DFT results

Formula & Symmetry & System & Theory & Remark & Result \\
\hline
Cs2Pt3Se4 & Fmmm & holes & r2SCAN+SOC & - & thermopower S with 1e+18 carriers/cm³ at 900 K 685 uV/K; thermopower S with 1e+19 carriers/cm³ at 900 K 495 uV/K; thermopower S with 1e+20 carriers/cm³ at 900 K 302 uV/K; thermopower S with 1e+21 carriers/cm³ at 900 K 136 uV/K \\
trigonal WMo2Se4S2 & P3m1 & n-type carriers & HSE06+SOC & - & thermopower S with 1e+18 carriers/cm³ at 900 K -554 uV/K; thermopower S with 1e+19 carriers/cm³ at 900 K -361 uV/K; thermopower S with 1e+20 carriers/cm³ at 900 K -172 uV/K; thermopower S with 1e+21 carriers/cm³ at 900 K -89 uV/K \\
SmOF & R-3m & holes & HSE & - & thermopower S with 1e+18 carriers/cm³ at 900 K 802 uV/K; thermopower S with 1e+19 carriers/cm³ at 900 K 604 uV/K; thermopower S with 1e+20 carriers/cm³ at 900 K 405 uV/K; thermopower S with 1e+21 carriers/cm³ at 900 K 207 uV/K \\
LaAuGe & P63mc & holes & r2SCAN+SOC & The undoped crystal's own electrons and holes change the coefficient by 10 μV/K or more up to 10²⁰ per cm³ at 300 K, up to 10²⁰ at 600 K and up to 10²¹ at 900 K, and the second set's often at heavier doping and lower temperature too. Those values, of which some even have their sign reversed, hang on the overlap, and on giving electrons and holes the same relaxation time. r2SCAN can close a real gap & thermopower S with 1e+18 carriers/cm³ at 900 K -7 uV/K; thermopower S with 1e+21 carriers/cm³ at 900 K 23 uV/K \\